Calculated properties

When CoBiS (cobalt bismuth sulfide) (space group Pmn21, orthorhombic) is calculated with TM, the cell volume V is 107.1 Å³ and the number of atoms in the cell is 6. We ran r2SCAN+rVV10 on LiTl3U3S8 (lithium thallium uranium sulfide) (space group R-3m, rhombohedral) and found that its cell volume V (hexagonal axes, 45 atoms) is 1216 Å³. When Fe2ZnAl intermetallic (space group I-4m2, tetragonal) is calculated with r2SCAN+rVV10, the cell volume V is 100.7 Å³ and the number of atoms in the cell is 8. We ran GGA-PBEsol on Mg3LaZr2 intermetallic (space group P4/mmm, tetragonal) and found that its cell volume V (6 atoms) is 141.4 Å³.